First-principles data

| compound | space group | case | method | result |
|---|---|---|---|---|
| rock salt MgS | - | biaxial ε∥ = -1%, (001) plane | DFT (PBEsol) | lowest zone-centre optic mode frequency (negative when imaginary) 227.9 cm-1; mean κ_lat (T = 300 K) 20.68 W m⁻¹ K⁻¹; basal-plane (⊥ c) lattice thermal conductivity at T = 300 K 21.64 W m⁻¹ K⁻¹; κph ∥ c at 300 K 18.74 W m⁻¹ K⁻¹; orientation-averaged phonon thermal conductivity at 300 K for isotopically pure material 21.78 W m⁻¹ K⁻¹ |
| hcp Cd | P63/mmc, no. 194 | at 3 GPa | DFT-LDA | DOS within ~0.2 eV of EF 0.243 states/eV per atom |